Simulation summary

berlinite-type boron phosphate
functional: r²SCAN
theoretical band gap: 8.07 eV

Sm5Ru2O12 (space group C2/m)
functional: HSE
remark: 4f levels left out
theoretical band gap: 2.13 eV

cubic Y4SiSe3 (space group Pm-3m, #221)
functional: HSE
theoretical band gap: 0.00 eV

rhombohedral Pb4AlSb3O13 (space group R3m, #160)
functional: HSE
theoretical band gap: 2.21 eV

Li4Al3Ge3O12Br sodalite
functional: r²SCAN
theoretical band gap: 4.48 eV

Ba2PdGe3 (space group Fmmm)
functional: r²SCAN
theoretical band gap: 0.00 eV

monoclinic tungsten(VI) oxide (space group P21/c, #14)
functional: GGA-PBEsol
theoretical band gap: 1.31 eV
expt.: band gap = 2.6 eV (bulk)

tetragonal Ti5Se4 (space group I4/m, #87)
functional: r²SCAN
theoretical band gap: 0.00 eV

hexagonal zirconium triiodide (space group P63/mcm, #193)
functional: HSE
theoretical band gap: 0.00 eV

Au3In5Sn, thin film exposing the (010) face, ~14 Å slab cut parallel to {110} of the cubic parent structure, with Sb occupying the outermost In sites
functional: r²SCAN
theoretical band gap: 0.00 eV

tetragonal Sc4Ga2O (space group I4/mmm, #139)
functional: DFT-LDA
theoretical band gap: 0.00 eV

orthorhombic Sr3AuPO2 (space group Pbcm, #57)
functional: r²SCAN
theoretical band gap: 1.41 eV

Cu4SiAsSe4 (space group I-4)
functional: r²SCAN
theoretical band gap: 0.00 eV

hexagonal Eu3V2O3S4 (space group P63, #173)
functional: HSE
theoretical band gap: 0.67 eV

triclinic C16H38Br2N2O2 (space group P-1, #2)
functional: HSE
theoretical band gap: 6.45 eV

tetragonal LiZnNiF6 (space group P42nm, #102)
functional: HSE
theoretical band gap: 2.61 eV

HfCrPt4 (space group Pmmm), on the lattice of HfMoPt4
functional: rev-vdW-DF2
theoretical band gap: 0.00 eV

trigonal ordered Mg1.5Zn0.5GeO4 (space group P-3m1, #164), at the lattice parameters of Mg3ZnSi2O8
functional: HSE
theoretical band gap: 5.10 eV

cubic NpPd3
functional: HSE
theoretical band gap: 0.00 eV

In2SnS (space group R-3m)
functional: r²SCAN
theoretical band gap: 0.00 eV

monoclinic MgSi2B12 (space group C2/m, #12)
functional: HSE
theoretical band gap: 2.58 eV

triclinic K2H7P3O9 (space group P-1, #2)
functional: r²SCAN
theoretical band gap: 7.28 eV

Na3Sc3PaSe8 (space group R-3m)
functional: HSE
theoretical band gap: 1.61 eV

orthorhombic CrRuP (space group Pnma, #62), 2.5 GPa
functional: r²SCAN
remark: doubtful: the gap is so narrow that the bands may be crossed or inverted
theoretical band gap: 0.11 eV

tetragonal AgCdHgBSe4 (space group I-4, #82), uniaxial strain ∥ [100]: +3%, transverse dimensions constant
functional: evGW0@r2SCAN
theoretical band gap: 0.58 eV

rhombohedral Si3C (space group R3m, #160), 2.5 GPa
functional: vdW-DF2
theoretical band gap: 0.00 eV

cubic NaMgIrH6 (space group P-43m, #215)
functional: r²SCAN
theoretical band gap: 4.08 eV

orthorhombic bismuth indate (space group Pnma, #62)
functional: r2SCANh
theoretical band gap: 3.72 eV

monoclinic ZrMo2Se4Te2 (space group Cm, #8)
functional: HSE06+D3(BJ)
theoretical band gap: 0.00 eV

monoclinic Sr3Sc2MoO9 (space group C2/m, #12)
functional: r²SCAN
theoretical band gap: 2.23 eV

orthorhombic ordered K2CdSn0.5Ge0.5 (space group Amm2, #38)
functional: r²SCAN
theoretical band gap: 0.20 eV

hexagonal GaVS2 (space group P-6m2, #187)
functional: HSE
theoretical band gap: 0.00 eV